{"formula": "monoclinic MgGa2Te4", "sg": "Pc, #7", "xc": "r2SCAN+rVV10", "volumetric mass density [g/cm3]": 5.01, "ΔE vs. competing phases [meV per atom]": 5, "E_coh per atom [eV atom⁻¹]": 3.12}
{"formula": "tetragonal LiBeAs", "sg": "P4/nmm, #129", "xc": "r2SCAN", "volumetric mass density [g/cm3]": 3.49, "ΔE vs. competing phases [meV per atom]": -113, "E_coh per atom [eV atom⁻¹]": 3.33, "experimental value": "density = 3.41 g/cm³ (ZrSiS type, single crystal)"}
{"formula": "rhombohedral Ag3Au3Ge10P12", "sg": "R3m, #160", "xc": "r2SCAN", "volumetric mass density [g/cm3]": 6.06, "ΔE vs. competing phases [meV per atom]": 29, "E_coh per atom [eV atom⁻¹]": 3.57}
{"formula": "amorphous Sb20As13Se56S11", "xc": "r2SCAN+rVV10", "remark": "a learned potential made the glass", "specific mass [g/cm3]": 4.67}
{"formula": "orthorhombic Ni3GaGe4Si", "sg": "Imm2, #44", "xc": "revTPSS", "volumetric mass density [g/cm3]": 7.14, "DOS at EF [per eV per atom]": 0.30}
{"formula": "trigonal RbNpCl6", "sg": "P-31c, #163", "xc": "r2SCAN+rVV10", "volumetric mass density [g/cm3]": 3.46}
{"formula": "Bi8Mo4O23(O2)", "sg": "P1", "xc": "r2SCAN+rVV10", "volumetric mass density [g/cm3]": 7.55, "ΔE vs. competing phases [meV per atom]": 75, "E_coh per atom [eV atom⁻¹]": 4.78}
{"formula": "cubic KOsO3", "sg": "Pm-3m, #221", "xc": "r2SCAN", "volumetric mass density [g/cm3]": 7.81, "ΔE vs. competing phases [meV per atom]": 43, "E_coh per atom [eV atom⁻¹]": 4.93}